First-principles data

ordered Mg₀.₅Cd₀.₅Te₀.₅Se₀.₅ [R3m, No. 160], substitutional Al impurity at the Mg site, in the growth that favours it most by r2SCAN+rVV10 with HSE06 band edges (remark: further charges may be stable) → ΔHf (EF = E_VBM + Eg/2) 0.30 eV
Sn3ZnSeTe3 [Amm2] by r2SCAN meta-GGA → V/N 31 A^3/atom
Ti₈C₃ON₄ [R-3m, No. 166] by r2SCAN meta-GGA → 2p orbital population per N atom (occupied states) 4.2, barycentre of the filled part of the N 2p band referenced to the Fermi energy -5.31 eV
BiMnWO₆ [Cc, No. 9], at 300 K by r2SCAN+U → κL,a 2.2 W m⁻¹ K⁻¹, κL,b 1.9 W m⁻¹ K⁻¹, lattice part of the thermal conductivity along c 1.6 W m⁻¹ K⁻¹
BaPdZn [P6₃/mmc, No. 194] by r2SCAN meta-GGA → N(EF) 0.49 per eV per atom
KCdCrBr₆ [P312, No. 149] by DFT-LDA (remark: doubtful) → hole effective mass (harmonic mean over directions) 3.541 m₀
C₁₁H₉CeN₂O₇ [P-1, No. 2] by r2SCAN+rVV10 → NN Ce–O separation 2.38 angstrom
K₃PmHo₂S₆ [C2/m, No. 12] by r2SCAN+rVV10 → ΔEf -2.2 eV atom⁻¹
3R-CuScO₂ by r2SCAN meta-GGA → average phonon frequency of the Cu atoms 154 1/cm, average phonon frequency of the Sc atoms 271 1/cm, average phonon frequency of the O atoms 457 1/cm
Ta2O3Cl3 [Amm2] by HSEsol → magnetic moment per atom 0.0 μB/atom
SrAlGeH [P3m1, No. 156] by r2SCAN meta-GGA → vibrational Helmholtz energy A_vib at 50 K 72 meV atom⁻¹, vibrational Helmholtz energy A_vib at 100 K 69 meV atom⁻¹, vibrational Helmholtz energy A_vib at 200 K 54 meV atom⁻¹, vibrational Helmholtz energy A_vib at 298 K 32 meV atom⁻¹, vibrational Helmholtz energy A_vib at 600 K -72 meV atom⁻¹, vibrational Helmholtz energy A_vib at 1000 K -263 meV atom⁻¹
Ru₂WAl [Fm-3m, No. 225] by r2SCAN meta-GGA → D(EF) with spin-orbit interaction 0.85 per eV per atom, E_coh with spin-orbit coupling 6.20 eV atom⁻¹
Tl₃PaV₂Te₆ [C2/m, No. 12] by r2SCAN+rVV10 → magnetic moment per atom 0.5 μB/atom
amorphous Hf70Si30 oxide by r2SCAN+rVV10 (remark: a learned potential made the glass; this method failed its lab check; its conductivities tend to be low) → Allen–Feldman κ at 100 K 0.347 W m⁻¹ K⁻¹, Allen–Feldman κ at 150 K 0.472 W m⁻¹ K⁻¹, Allen–Feldman κ at 200 K 0.567 W m⁻¹ K⁻¹, Allen–Feldman κ at 250 K 0.637 W m⁻¹ K⁻¹, Allen–Feldman κ at 400 K 0.756 W m⁻¹ K⁻¹, Allen–Feldman κ at 500 K 0.795 W m⁻¹ K⁻¹
Ti₅TaSn₂ [P-4m2, No. 115] by r2SCAN meta-GGA → theoretical VBM–CBM gap 0.0 eV
Sc3MnRh4 [R-3m] by r2SCAN meta-GGA → Drude plasma energy ħΩ_p 4.24 eV, square root of the mean-square Fermi velocity 6.78 ×10⁵ m/s, ρλ 19.7 ×10⁻¹⁶ Ω m², plasma frequency along the direction where it is lowest 4.17 eV, Drude plasma energy (maximum over directions) 4.27 eV, product of resistivity and electron mean free path along the most favourable axis 19.4 ×10⁻¹⁶ Ω m²
Ca2IrSi3 [Fmmm] by r2SCAN meta-GGA → average Bader volume of Ca 13.8 Å3, average Bader volume of Ir 31.9 Å3, average Bader volume of Si 21.9 Å3
Ba3Cu2Zn4 [P-6m2] by r2SCAN meta-GGA → Im ε_inter at ħω = 3 eV 4.4, Im ε_inter at ħω = 5 eV 3.7
ordered ZrSn₀.₂₅Si₀.₂₅Ge₀.₅ [Cm, No. 8] by r2SCAN meta-GGA → electronic DOS in a window of about ±0.4 eV centered on the Fermi energy 0.324 states/eV per atom, formation energy referenced to the Pmc21 phases of Zr₂SiGe and Zr₂SnGe 10.16 meV atom⁻¹
ZrZnGa₂ [P4/mmm, No. 123], neutral Zn vacancy defect, 32-atom cell by r2SCAN+SOC → electronic DOS in a window of about ±0.4 eV centered on the Fermi energy 0.251 states/eV per atom
Ba₃SnN [Pm-3m, No. 221] by PET-OMAD-S (machine-learned potential) → lowest q = 0 optical phonon frequency ν_opt (minus sign if imaginary) -96.29 1/cm
Hg2UF6 [P-31m] by r2SCAN+rVV10 → Hg 5d PDOS at EF (states/eV/Hg atom) 0.008, U 6d PDOS at EF (states/eV/U atom) 0.005, U 5f PDOS at EF (states/eV/U atom) 1.99, F 2p PDOS at EF (states/eV/F atom) 0.008
CdSnGeO₅ [C2/c, No. 15] by r2SCAN meta-GGA → effective mass of holes in the [10−1] direction 2.7 m₀, hole effective mass at 4° from [101] 6.3 m₀
YSnF₇ [P2₁, No. 4] by r2SCAN meta-GGA → ΔEf -3.5 eV atom⁻¹